| formula | symmetry | case | theory | formation energy with Fermi level in mid gap [eV] |
|---|---|---|---|---|
| Bi₆ZnO₁₅P₂ | C2 | Al substituting for Zn, under the most favorable growth conditions for the defect | r2SCAN with HSE06 band edges | -0.83 |